Simulation summary

B2 RuAl (space group Pm-3m) | PBEsol+DMFT | Sommerfeld coefficient γ 4.594 mJ/(mol K²)
monoclinic Co4Pd3Pt (space group #8) | PBEsol+DMFT | Sommerfeld coefficient γ 247.44 mJ/(mol K²)
rhombohedral Ti2Cr2C3(10-11) slab (space group #166), 7.6 Å thick film | PBEsol+DMFT | Sommerfeld coefficient γ 27.041 mJ/(mol K²)
rhombohedral VB3 (space group #166) | PBEsol+DMFT | Sommerfeld coefficient γ 1.460 mJ/(mol K²)
PdNi4, thin film exposing the (100) face, around 7 Å thick, {211} surface in the parent cubic setting, substitutional Pt on the outermost Ni sites | PBEsol+DMFT | Sommerfeld coefficient γ 84.85 mJ/(mol K²)
tetragonal ScFe4P2(001) slab (space group #136), 5.3 Å thick film | PBEsol+DMFT | Sommerfeld coefficient γ 135.31 mJ/(mol K²)
Y3Rh2PdIn3 (space group P-62m) | PBEsol+DMFT | Sommerfeld coefficient γ 11.511 mJ/(mol K²)
Ta4NbC4 (space group I4/m) | PBEsol+DMFT | Sommerfeld coefficient γ 7.434 mJ/(mol K²)
C54 titanium digermanide (TiGe2), under biaxial strain of -2% in the (100) plane | PBEsol+DMFT | Sommerfeld coefficient γ 2.514 mJ/(mol K²)
rhombohedral chromium diboride (CrB2) (space group #166) | PBEsol+DMFT | Sommerfeld coefficient γ 3.453 mJ/(mol K²); vs expt.: CrB2 (P6/mmm): Sommerfeld coefficient = 13.59 mJ/(mol K²)
Sc2IrRuCo4C2 (space group I4/mmm) | PBEsol+DMFT | Sommerfeld coefficient γ 32.60 mJ/(mol K²)
tetragonal TiIr4 (space group #87) | PBEsol+DMFT | Sommerfeld coefficient γ 7.790 mJ/(mol K²)
Y2Co5P2 (space group P4/mmm) | PBEsol+DMFT | Sommerfeld coefficient γ 24.750 mJ/(mol K²)
tetragonal VAu (space group #129) | PBEsol+DMFT | Sommerfeld coefficient γ 14.812 mJ/(mol K²)
orthorhombic Mo5Ni6Al (space group #71) | PBEsol+DMFT | Sommerfeld coefficient γ 35.48 mJ/(mol K²)
tetragonal Pt3Ni4Cu (space group #139), under an applied pressure of 5 GPa | PBEsol+DMFT | Sommerfeld coefficient γ 51.872 mJ/(mol K²)
tetragonal MgRu2Al3 (space group #123) | PBEsol+DMFT | Sommerfeld coefficient γ 3.288 mJ/(mol K²)
rhombohedral Hg2RhAl3 (space group #166), under an applied pressure of 10 GPa | PBEsol+DMFT | Sommerfeld coefficient γ 3.084 mJ/(mol K²)
orthorhombic RhIn2 (space group #69) | PBEsol+DMFT | Sommerfeld coefficient γ 3.888 mJ/(mol K²)
tetragonal Co8FeRu5Ni2 (space group #121) | PBEsol+DMFT | Sommerfeld coefficient γ 121.98 mJ/(mol K²)
trigonal Mo2Al (space group #164) | PBEsol+DMFT | Sommerfeld coefficient γ 3.984 mJ/(mol K²)
monoclinic AgCuO2 (space group #14) | PBEsol+DMFT | Sommerfeld coefficient γ 4.168 mJ/(mol K²)
C11b Ti2Pd, strained +1.5% in shear between [100] and [001] | PBEsol+DMFT | Sommerfeld coefficient γ 5.091 mJ/(mol K²)
trigonal IrCo3Ni2(11-20) slab (space group #156), 3.8 Å thick film | PBEsol+DMFT | Sommerfeld coefficient γ 168.66 mJ/(mol K²)